PBE+D2 run on wurtzite AlAs [P6_3mc, #186] finished: unit cell volume (4 atoms) = 90.03 Å³
HSE06 hybrid DFT run on niobium gallium silicide (Nb4GaSi) [I422, #97] finished: unit cell volume (Z = 2) = 198.4 Å³, volume per atom = 16.53 Å³
r2SCAN meta-GGA run on zirconium platinum germanide (Zr2PtGe2) [C2/m, #12] finished: cell volume V = 362.8 Å³, number of formula units Z = 4, volume per atom = 18.14 Å³
r2SCAN meta-GGA run on La4CSe3 [P2/c] finished: cell volume = 430.0 Å³, number of formula units Z = 2, volume per atom = 26.87 Å³
r2SCAN+D3(BJ)-ATM run on strontium indium oxide (SrIn2O4) [Fd-3m, #227] finished: cell volume (Z = 8) = 844.0 Å³
DFT (PBE) run on RuPd2NiSi4 [Pm] finished: unit cell volume = 112.2 Å³, number of atoms in the cell = 8
MACE-MPA-0 (machine-learned potential) run on MgVO3 [Cmcm] finished: volume of the conventional unit cell (Z = 4) = 292.1 Å³, volume per atom = 14.60 Å³
DFT (PBEsol) run on intermetallic Ag3In2 [P-3m1, #164] finished: unit cell volume (5 atoms) = 102.4 Å³, volume per atom = 20.47 Å³
r2SCAN+rVV10 run on antifluorite K2PdCl6 finished: volume of the unit cell = 889.9 Å³, number of atoms in the cell = 36, volume per atom = 24.72 Å³
DFT-LDA run on LiAlC2O6 [R-3, #148] finished: unit cell volume (hexagonal axes, 30 atoms) = 247.6 Å³, volume per atom = 8.255 Å³
SOGGA run on beryllium cadmium zinc sulfide (BeCd2ZnS4) [R3m, #160] finished: cell volume V (hexagonal axes, 24 atoms) = 488.8 Å³, volume per atom = 20.37 Å³
optB88-vdW run on strontium niobium tin oxide (Sr2NbSnO6) [I4/m, #87] finished: cell volume = 285.0 Å³, number of formula units Z = 2
r2SCAN meta-GGA run on GaSb2BP4 [Pm, #6] finished: volume of the conventional unit cell = 179.1 Å³, number of atoms in the cell = 8
r2SCAN+rVV10 run on SrEuI4 [P2/m] finished: volume of the conventional unit cell (6 atoms) = 267.7 Å³
r2SCAN+rVV10 run on potassium cerium telluride (KCe2Te6) [Amm2, #38] finished: conventional cell volume = 627.7 Å³, number of formula units Z = 2
rSCAN run on aluminum nitride (AlN) [Fm-3m, #225] finished: unit cell volume (8 atoms) = 65.85 Å³